DFT results

We ran DFT (PBEsol) on Pd4CoFe3 (P4/mmm) and found that its calculated density is 10.38 g/cc, its average nearest-neighbor distance ⟨dNN⟩ is 2.632 angstrom, its unit-cell parameter a is 2.652 angstrom, its unit cell dimension c is 14.84 angstrom and its average distance from the Pd site to its 12 nearest neighbors is 2.642 angstrom.
When free carriers (electrons) in Sc2Se3 (R-3) is calculated with HSE06 + SOC, the thermoelectric power at room temperature and a carrier density of 1e+18 cm⁻³ is -676 uV/K, the thermoelectric power at room temperature and a carrier density of 1e+19 cm⁻³ is -478 uV/K, the thermoelectric power at room temperature and a carrier density of 1e+20 cm⁻³ is -279 uV/K and the thermoelectric power at room temperature and a carrier density of 1e+21 cm⁻³ is -82 uV/K.
When Fm-3m CaF2(111) on C2/m Zn2V2O7(110) is calculated with r²SCAN+rVV10, the work of separation is 0.86 J/m², the minimum atom–atom distance between film and substrate is 2.10 angstrom and the interfacial dipole shift is -1.00 eV.
We ran DFT (r2SCAN) on Ta on Zr's site in amorphous ZrO2 (mean over sites, Fermi level at the valence band's top, against bcc Ta and ω-Zr) (remark: the same calculation in HSE06 failed its lab check; a learned potential made the glass) and found that its formation energy of the +1 charge state is -0.70 eV, its formation energy of the 0 charge state is 2.86 eV and its formation energy of the -1 charge state is 6.68 eV.
We ran DFT (r2SCAN) on ZrHf6Sc2 (C2/m) and found that its imaginary dielectric function ε2 (interband only) at 0.5 eV is 74, its imaginary dielectric function ε2 (interband only) at 0.75 eV is 48, its imaginary dielectric function ε2 (interband only) at 1 eV is 40, its imaginary dielectric function ε2 (interband only) at 1.25 eV is 31, its imaginary dielectric function ε2 (interband only) at 1.5 eV is 26 and its imaginary dielectric function ε2 (interband only) at 2 eV is 19.
We ran DFT (r2SCAN) on the (111) surface of LiBa2Cu3O6 (Fmmm) (ending in O over LiCu2O3) and found that its out-of-plane displacement of outer oxygen atoms (positive away from the slab centre) is -0.47 angstrom.
We ran DFT (r2SCAN) on La8Y2In (C2/m) and found that its energy above the hull (EAH) is 37 meV per atom, its atomization energy per atom is 3.93 eV per atom and its calculated density is 6.00 g/cc.
We ran hybrid DFT (HSE06) on lanthanum substituting for zirconium in O66.67Zr16.67Si16.67 glass (mean of the individual site values) (remark: this method missed its lab check; a learned potential made the glass) and found that its vertical transition level (0 → -1) relative to the valence band maximum is 3.34 eV, its EC − Et, vertical transition 0 → -1 is 2.22 eV, its vertical transition level (-1 → 0) relative to the valence band maximum is 0.14 eV and its EC − Et, vertical transition -1 → 0 is 5.43 eV.
When WS2O (P6/mmm) is calculated with DFT (LDA) (remark: doubtful: the cell and its end members may not have kept one structure), the energy of mixing ΔE_mix (reference states: WO3 and WS3, both in space group P6/mmm) is -2.123 meV per atom.
When Pb2CeMnO6 (C2/m) is calculated with r²SCAN+U, the energy above the hull (EAH) is 119 meV per atom and the calculated density is 8.54 g/cc.
We ran hybrid DFT (HSE06) on Cd2HgZnTe4 (P3m1) and found that its calculated energy gap is 1.1 eV.
We ran OFR2 on gallium substituting for indium (site 2 of 2) in Al5In2As5Sb2 (Cm) (1/6 substitution) (remark: doubtful: it includes the strain energy of another functional's geometry) and found that its energy of substitution is -0.1 eV.
We ran r²SCAN + SOC on Sn2Zn2As3P (C2) and found that its energy separation between the VBM and the split-off band is 0.25 eV, its hole-band spin splitting is 9 meV, its VB spin-splitting coefficient α is 0.78 eV Å, its spin splitting ΔCB is 2 meV and its spin-splitting parameter α of the conduction band is 0.40 eV Å.
When C8H10N6O5 (P21) is calculated with r²SCAN+rVV10, the H–O nearest-neighbor distance is 0.99 angstrom, the H–N nearest-neighbor distance is 1.07 angstrom, the C–H nearest-neighbor distance is 1.08 angstrom, the O–N nearest-neighbor distance is 1.23 angstrom and the C–N nearest-neighbor distance is 1.31 angstrom.
When C6H4O4N2·H2O (P-1) is calculated with r²SCAN+rVV10, the shear modulus G is 13 GPa and the modulus of elasticity is 32 GPa.
We ran r²SCAN with HSE06 band edges on molybdenum substituting for vanadium in VMg2N3 (Cmc21) (remark: further charges may be stable) and found that its number of unpaired electrons in the +1 charge state is 0.00 and its number of unpaired electrons in the 0 charge state is 1.
When ZnSc3C4 (Immm) is calculated with DFT (r2SCAN), the imaginary dielectric function ε2 (interband only) at 0.5 eV is 34, the imaginary dielectric function ε2 (interband only) at 0.75 eV is 27, the imaginary dielectric function ε2 (interband only) at 1 eV is 23, the imaginary dielectric function ε2 (interband only) at 1.25 eV is 24, the imaginary dielectric function ε2 (interband only) at 1.5 eV is 12 and the imaginary dielectric function ε2 (interband only) at 2 eV is 11.
We ran DFT (r2SCAN) on VCu3TeS3 (R3m) (remark: signs depend on the cell's orientation) and found that its e15 component of the piezoelectric stress tensor is -0.05 C m⁻², its e22 component of the piezoelectric stress tensor is -0.12 C m⁻², its e31 component of the piezoelectric stress tensor is -0.12 C m⁻² and its e33 component of the piezoelectric stress tensor is 0.02 C m⁻².
We ran DFT (r2SCAN) on CuAg2SbS4 (I-42m) and found that its Ag-4d N(EF) per eV per Ag atom is 0.002, its Cu-3d N(EF) per eV per Cu atom is 0.006, its Sb-5s N(EF) per eV per Sb atom is 0.00, its Sb-5p N(EF) per eV per Sb atom is 0.00 and its S-3p N(EF) per eV per S atom is 0.004.
When AgMgC2O6 (P-1) (300 K) is calculated with DFT (r2SCAN), the v_median of heat carriers along the axis of smallest κ is 1.8 km/s and the median relaxation time τ of the heat carriers in the most thermally resistive direction is 7.5 ps.
When tetragonal barium trisulfide (100) contacted by face-centered cubic silver(100) is calculated with r²SCAN+rVV10 with HSE06 band edges (remark: this method failed a lab check: a barrier's change between two metals on one substrate), the Schottky barrier height for electrons is 0.941 eV and the Schottky barrier height for holes is 1.51 eV.
When the AlPO4(10-10) surface (P6222) (half a plane of AlP termination above 2 O, from the bulk band edges) is calculated with DFT (r2SCAN), the surface ionization energy is 8.3 eV.
When the (110) surface of AgBiSe2 (Fd-3m) is calculated with r²SCAN+rVV10, the surface energy σ is 0.6 J/m².
When Y8CTe3Se3 (R-3m) is calculated with r²SCAN+rVV10, the imaginary dielectric function ε2 (interband only) at 3 eV is 3.7 and the imaginary dielectric function ε2 (interband only) at 5 eV is 6.6.